First-principles data

At the DFT (PBE) level, PtNiGe2 (platinum nickel germanide) in Pmc21 shows a unit cell volume of 122.3 Å³, a number of formula units Z of 2 and a volume per atom of 15.29 Å³.
According to MACE-MPA-0 (machine-learned potential), the Rh-Cu-Ti compound Rh3CuTi4 in P4/mmm has a unit cell volume of 119.0 Å³, a number of formula units Z of 1 and a volume per atom of 14.88 Å³.
At the r2SCAN meta-GGA level, La3Rh2Cu2Ge2Si2 in Immm shows a unit-cell volume of 434.7 Å³ and a number of formula units Z of 2.
According to r2SCAN meta-GGA, the Ta-Nb compound Ta2Nb in I4/mmm has a cell volume V of 108.4 Å³ and a number of atoms in the cell of 6.
According to r2SCAN+rVV10, GaSb (gallium antimonide) in P4/nmm has a unit cell volume of 103.1 Å³ and a number of formula units Z of 2.
At the DFT (PBEsol) level, CaCo2SiGe in I4mm shows a volume of the conventional unit cell of 150.5 Å³ and a number of formula units Z of 2.
According to PET-OMat-S (machine-learned potential), La2ZnVO6 (lanthanum zinc vanadium oxide) in P4/mmm has a volume of the conventional unit cell of 123.3 Å³, a number of formula units Z of 1 and a volume per atom of 12.33 Å³.
According to r2SCAN meta-GGA, NiIrCu in Cmcm has a unit cell volume (Z = 4) of 146.4 Å³.
At the r2SCAN meta-GGA level, InZrF5 (indium zirconium fluoride) in Cmce shows a unit cell volume (56 atoms) of 845.6 Å³.
According to r2SCAN+rVV10, PbSnS2 (lead tin sulfide) in P21 has a unit cell volume (8 atoms) of 205.8 Å³.
According to DFT (PBEsol), Li2TaVO6 (lithium tantalum vanadium oxide) in R-3 has a unit cell volume (hexagonal axes, 30 atoms) of 295.3 Å³.
At the DFT (PBE) level, TiZn2 in P63/mmc shows a cell volume of 182.5 Å³ and a number of formula units Z of 4.
At the DFT (PBE) level, HfZrTaN3 (hafnium zirconium tantalum nitride) in P3m1 shows a conventional cell volume (12 atoms) of 138.1 Å³.
According to r2SCAN+rVV10, CsSnIBr2 in P4/mbm has a volume of the unit cell of 400.4 Å³, a number of formula units Z of 2 and a volume per atom of 40.04 Å³.
According to r2SCAN+D3(BJ), ZrTiTe4 in P2/m has a volume of the conventional unit cell of 172.8 Å³, a number of atoms in the cell of 6 and a volume per atom of 28.80 Å³.
At the PET-MAD-S 1.6 (machine-learned potential) level, Sr5N2S2 in C2/m shows a volume of the unit cell of 454.7 Å³, a number of formula units Z of 2 and a volume per atom of 25.26 Å³.
According to DFT (PBEsol), Y2Lu2As2SbBi in P2/m has a unit-cell volume (Z = 1) of 205.5 Å³.
According to r2SCAN meta-GGA, Sr in Im-3m has a unit cell volume of 111.3 Å³, a number of atoms in the cell of 2 and a volume per atom of 55.65 Å³.
According to r2SCAN meta-GGA, WNi6Sn in Pmm2 has a cell volume V (8 atoms) of 96.24 Å³ and a volume per atom of 12.03 Å³.
At the HSE06 hybrid DFT level, Pb4MgS3Se2 in I4mm shows a cell volume of 527.2 Å³ and a number of formula units Z of 2.
At the PET-OMat-S (machine-learned potential) level, ZrTi3O8 (zirconium titanium oxide) in C222 shows a cell volume V of 298.5 Å³ and a number of formula units Z of 2.
According to r2SCAN+rVV10, Cd2InBi5 in Cm has a cell volume V (Z = 2) of 473.3 Å³.
According to r2SCAN meta-GGA, Ba2CaO3 (barium calcium oxide) in Fddd has a cell volume of 1791 Å³ and a number of atoms in the cell of 96.
At the PET-OMat-S (machine-learned potential) level, the Cu-Sn compound Cu2Sn in Fm-3m shows a volume of the conventional unit cell of 222.1 Å³, a number of formula units Z of 4 and a volume per atom of 18.51 Å³.